Simulation summary

Gd2Si2O7 in C2/m
functional: DFT (PBEsol)
largest on-site spin moment: 6.860 Bohr magnetons

Ag2AlFeCl6I2 in P1, spins ferromagnetic
functional: DFT-LDA
largest on-site spin moment: 3.696 Bohr magnetons